Simulation summary

At the r2SCAN+rVV10 level, triclinic C15H16O4S (#2) shows an n-type DOS effective mass of 9.5 mₑ, a 300 K effective density of conduction-band states N_C of 7.3e+20 cm⁻³, an energy difference between the first and second conduction bands of 0.04 eV, an effective mass of holes of 23 mₑ, a m*_DOS,h of 13 mₑ and a 300 K effective density of valence-band states N_V of 1.2e+21 cm⁻³. According to r2SCAN, trigonal MgCd2O3 (#164) has an n-type DOS effective mass of 0.21 mₑ, a 300 K effective density of conduction-band states N_C of 2.5e+18 cm⁻³, an energy difference between the first and second conduction bands of 3.57 eV, an effective mass of holes of 1.2 mₑ, a m*_DOS,h of 8.7 mₑ and a 300 K effective density of valence-band states N_V of 6.4e+20 cm⁻³.